First-principles data

When ordered TiSn0.25Si0.75 [P21/m] is calculated with r²SCAN, the net moment is 0.00 μB per atom.